First-principles data

B3 In1 N4 in P$\bar{4}$3m
functional: LAK
conventional cell volume: 66.00 Å³
number of atoms in the cell: 8

NaAlSiSe4 in I-4
functional: r2SCAN meta-GGA
unit cell volume: 381.9 Å³
number of atoms in the cell: 14
volume per atom: 27.28 Å³

Ag1 Co1 Ni1 Sb4 in C2/m
functional: MACE-MPA-0 (machine-learned potential)
unit cell volume (Z = 4): 590.7 Å³
volume per atom: 21.10 Å³

Ga1 Ge1 Ir2 Sr2 in P4mm
functional: r2SCAN meta-GGA
conventional cell volume (6 atoms): 140.1 Å³

Al3 F12 Mg1 N1 O1 in Cm
functional: r2SCAN+rVV10
conventional cell volume: 470.2 Å³
number of atoms in the cell: 36

As1 B4 P2 Sb1 in P3m1
functional: DFT (PBEsol)
unit cell volume (8 atoms): 108.5 Å³
volume per atom: 13.56 Å³

C2 Hf1 Ti1 in Cm
functional: PET-OMAD-S (machine-learned potential)
unit cell volume: 267.3 Å³
number of formula units Z: 6

Au1 Hf1 Ti1 in P$\bar{3}$m1
functional: vdW-DF-cx
conventional cell volume (6 atoms): 106.2 Å³